First-principles data

When Zn3Be12PtSe16 (I-42m) (no spin) is calculated with r²SCANh, the ρ_calc is 4.96 g/cc. When MgFeGaO₄ (No. 91) is calculated with r²SCAN+U, the magnetic moment is 0.0 μB/atom. When BaMg₅Si₃ (No. 63) is calculated with HSE06 with spin–orbit coupling, the Seebeck tensor component S_cc at 300 K without doping is -94 uV/K, the Seebeck tensor component S_cc at 600 K without doping is -59 uV/K and the Seebeck tensor component S_cc at 900 K without doping is -34 uV/K. We ran HSE06 on N on O's site next to a vacancy of La in hexagonal La2O3 (P-3m1) and found that its trap level E_t − E_v (+1/+2) is 2.44 eV, its trap depth E_c − E_t (+1/+2) is 2.87 eV, its trap level E_t − E_v (−4/−3) is 3.05 eV and its trap depth E_c − E_t (−4/−3) is 2.25 eV. When AlPO₄ (No. 4) is calculated with r2SCAN, the pressure derivative of the band gap is 130 meV/GPa, the computed derivative of the band gap with respect to ln V is -2.02 eV, the computed rate of change of the minimum vertical gap with the natural logarithm of volume is -1.69 eV and the bulk modulus of elasticity is 15.5 GPa. Experimentally, AlPO4 (α-quartz type, P3121) has a bulk modulus of 29.3 GPa (298 K, adiabatic, Hill average from single-crystal constants, ultrasonic pulse). When Fe₂Co₂Al (No. 166) is calculated with r2SCAN, the ρ_calc is 7.43 g/cc, the E_hull (compound itself excluded from the hull) is 17 meV per atom, the cohesion energy is 4.78 eV atom⁻¹ and the D(E_F) is 0.36 per eV per atom. We ran r²SCAN+rVV10 on a (010)-oriented CrO₃ surface (No. 40) (O-terminated, with O beneath) and found that its surface relaxation Δz of the outer O atoms (relative to the slab center, outward positive) is 0.05 angstrom. We ran PET-OMAD-S (machine-learned potential) on MgZrAuAg (F-43m) and found that its compression modulus is 108 GPa. We ran r²SCAN+rVV10 with HSE06 band edges on a film of Ir(001) on NaF(001) (rock salt structure) and found that its Schottky barrier Φ_n is 4.85 eV. When Nd₂As₄O₉ (No. 2) is calculated with r2SCAN, the stiffness matrix element C44 is 23.7 GPa, the stiffness matrix element C55 is 14.6 GPa, the stiffness matrix element C66 is 34.0 GPa, the stiffness matrix element C14 is -2.4 GPa, the stiffness matrix element C15 is 0.8 GPa and the stiffness matrix element C16 is -2.4 GPa. When conduction electrons in CdS (No. 186) is calculated with r²SCAN with spin–orbit coupling, the thermopower at 300 K for a doping level of 1e+18 cm⁻³ is -259 uV/K and the thermopower at 300 K for a doping level of 1e+19 cm⁻³ is -96 uV/K. We ran HSE06 on Sn₂Cd₄SeTe₅ (No. 156) and found that its computed VBM–CBM gap is 0.0 eV. We ran HSE06 on a (101̄)-oriented Mg₃VO₄ surface (No. 13) (Mg₃VO₄-terminated, with Mg₃VO₄ beneath, from the bulk band edges) and found that its surface EA is -0.4 eV. We ran r2SCAN on LaFeIn₅ (No. 123) and found that its normalized volume derivative of the magnetic moment, (V/M)(dM/dV) is 0.70 and its bulk modulus of elasticity is 59.4 GPa. We ran r2SCAN on a P(Si) center in amorphous Si₃N₄ (averaged across sites, E_F - E_VBM = 0 eV, reservoirs: black phosphorus and elemental silicon) (remark: the same calculation in HSE06 failed its lab check in oxides; a learned potential made the glass) and found that its formation energy for q = +1 is 1.19 eV, its formation energy for q = 0 is 3.21 eV and its formation energy for q = -1 is 5.33 eV. When the (011) surface of Pr3Mn4Sn4 (Immm) (ending in Pr over Mn and Sn) is calculated with r2SCAN, the surface energy is 1.0 J/m^2.